First-principles data

Ti4TaCo in Cmmm; DFT-r2SCAN; energy above hull 94 meV/atom; cohesive energy 5.28 eV/atom; states at Fermi level 1.00 per eV per atom; unenhanced Sommerfeld coefficient 14.16 mJ/(mol K²); density 7.42 g/cm³; formation energy with spin-orbit coupling -0.047 eV/atom